When EuOsRhB2 (F222) is calculated with r2SCAN, the net magnetization is 1.04 T and the spin polarization at EF is 72 %.
When Fe3CoSi4 (R3) is calculated with r2SCAN, the net magnetization is 0.43 T and the spin polarization at EF is -71 %.
We ran r2SCAN on Y2Mg6Zr (P6/mmm) and found that its net magnetization is 0.023 T and its spin polarization at EF is -8 %.
We ran r2SCAN+U on TaV2O6 (Amm2) and found that its net magnetization is 0.36 T.